Computed values

compound, space group, method, "constant-volume heat capacity (Cv, 50 K) [J/(mol K)]", "constant-volume heat capacity (Cv, 100 K) [J/(mol K)]", "constant-volume heat capacity (Cv, 200 K) [J/(mol K)]", "constant-volume heat capacity (Cv, 298 K) [J/(mol K)]", "constant-volume heat capacity (Cv, 600 K) [J/(mol K)]", "constant-volume heat capacity (Cv, 1000 K) [J/(mol K)]"
cubic C4HfZr3, "Pm-3m, #221", r²SCAN, 16.0, 56.0, 116.8, 150.4, 184.8, 193.6
KSn2Br5, I4/mcm, r²SCAN+rVV10, 124.8, 173.6, 192.0, 196.0, 198.4, 199.2
monoclinic BaI2·2H2O, "C2/c, #15", r²SCAN, 65.7, 99.9, 132.3, 149.4, 172.8, 188.1
tetragonal La2MgO2Se2, "P-4m2, #115", r²SCAN, 46.2, 94.5, 139.3, 156.1, 169.4, 172.9
V(CO3)2, P21/c, r²SCAN+U, 17.1, 50.4, 99.0, 130.5, 181.8, 205.2
monoclinic O7Si2SrZr, "C2, #5", r²SCAN, 26, 74, 144, 187, 242, 262
cubic AgMgP, "F-43m, #216", r²SCAN, 23.7, 45.3, 63.9, 69.6, 73.5, 74.4
Rb2Zn(H2P2O7)2·2H2O, P-1, r²SCAN, 108, 208, 338, 428, 589, 670
L12 MnPt3, "Pm-3m, #221", r²SCAN, 35.2, 71.2, 91.2, 95.6, 98.8, 99.2
Ba2MgSbAs, Cmc21, r²SCAN+rVV10, 60.0, 97.0, 116.0, 120.5, 123.5, 124.5
Bi2MgTiO6, R3, r²SCAN, 40, 87, 163, 200, 235, 244
K2MgV2O7, P42/mnm, r²SCAN, 59, 119, 187, 226, 272, 289